Formula & Space group & Theory & Result \\
\hline
silver cobalt fluoride (AgCoF5) & C2/c, #15 & r²SCAN+U & mean phonon frequency (Ag) 148 cm-1; mean phonon frequency (Co) 282 cm-1; mean phonon frequency (F) 279 cm-1 \\
bismuth scandium oxide (BiScO3) & R3c, #161 & r2SCAN & mean phonon frequency (Bi) 97 cm-1; mean phonon frequency (Sc) 287 cm-1; mean phonon frequency (O) 375 cm-1 \\
LaBiIn2Te4 & P2/m & r²SCAN+rVV10 & mean phonon frequency 74 cm-1; Debye temperature of the mean phonon frequency 142 K; widest phonon gap 0 cm-1; zero point energy 13.8 meV/atom; isochoric specific heat at 298 K 0.181 J/(g K) \\
Ba7Ti(BO3)6 & R-3, #148 & r2SCAN & mean phonon frequency (Ba) 99 cm-1; mean phonon frequency (Ti) 314 cm-1; mean phonon frequency (B) 877 cm-1; mean phonon frequency (O) 444 cm-1 \\
Mg2Al2Te2S3 & P-3m1, #164 & r²SCAN+rVV10 & mean phonon frequency (Mg) 198 cm-1; mean phonon frequency (Al) 310 cm-1; mean phonon frequency (Te) 112 cm-1; mean phonon frequency (S) 221 cm-1 \\
lanthanum aluminum oxide (LaAlO3) & Imma, #74 & r2SCAN & mean phonon frequency (La) 137 cm-1; mean phonon frequency (Al) 430 cm-1; mean phonon frequency (O) 434 cm-1 \\
CuIn2PS2 & I-4m2 & r2SCAN & mean phonon frequency (Cu) 101 cm-1; mean phonon frequency (In) 122 cm-1; mean phonon frequency (P) 300 cm-1; mean phonon frequency (S) 254 cm-1 \\
sodium uranium oxide (Na2UO4) & Pbam, #55 & r2SCAN & mean phonon frequency (Na) 184 cm-1; mean phonon frequency (U) 160 cm-1; mean phonon frequency (O) 384 cm-1 \\
half-Heusler ErAuSn & F-43m & r2SCAN & mean phonon frequency 111 cm-1; Debye temperature of the mean phonon frequency 213 K; widest phonon gap 0 cm-1; zero point energy 20.6 meV/atom; isochoric specific heat at 298 K 0.151 J/(g K) \\
Lu2CdS4 thiospinel & - & r2SCAN & mean phonon frequency (Lu) 103 cm-1; mean phonon frequency (Cd) 101 cm-1; mean phonon frequency (S) 243 cm-1 \\
mercury indium telluride (HgIn4Te3) & P2/c, #13 & r²SCAN+rVV10 & mean phonon frequency (Hg) 57 cm-1; mean phonon frequency (In) 75 cm-1; mean phonon frequency (Te) 83 cm-1 \\